Within PBEsol, MoP (P-6m2) (at 4 GPa) is found to have a min. optical phonon freq. at Γ (imag. as negative) of 421.0 1/cm, an αV/3 (300 K) of 4.739 ppm/°C, a linear thermal expansivity normal to the c-axis at 300 K of 4.739 ppm/°C, a linear thermal expansion coefficient parallel to the c axis at 300 K of 4.738 ppm/°C, a Grüneisen constant γ at 300 K of 1.421 and a Cp at 300 K of 42.32 J/(mol K).